Computed values

- SnSiGe2 (space group P-4m2), +3.6% uniaxial strain along [001]: GGA-PBE lowest optical-branch frequency at the BZ center (negative for an imaginary mode) 47.77 cm-1
- trigonal tantalum tungsten germanide (TaWGe) (space group P3m1): r²SCAN lowest optical-branch frequency at the BZ center (negative for an imaginary mode) 87.29 cm-1
- monoclinic lithium calcium tin telluride (Li₄CaSn₄Te₇) (space group P2₁/m): r²SCAN, of the electrons alone, at long wavelengths real part of the refractive index 3.755, n_max − n_min 0.790
- Ge5Sn (space group I-4m2): r²SCAN (remark: doubtful) density of electronic states g(E) within roughly 0.2 eV on either side of the Fermi level 0.015 states/eV per atom
- LaPt3Be2 (space group P6/mmm): GGA-PBEsol magnetization M 0.00 μB per atom
- EuYBrF4 (space group I4/mmm): r²SCAN crystallographic density Dx 5.07 g cm⁻³, energy above the lowest-energy combination of other phases 56 meV atom⁻¹, cohesion energy 5.51 eV/atom
- monoclinic Ba1 I1 Te1 (space group P2₁/c): r²SCAN+rVV10 V/N 39.3 Å³ per atom
- rhombohedral lithium magnesium nickel antimonide (LiMg₂Ni₂Sb₂) (space group R3m): phonons alone in r²SCAN, at 300 K electron MFP at 300 K from r²SCAN 20.5 nm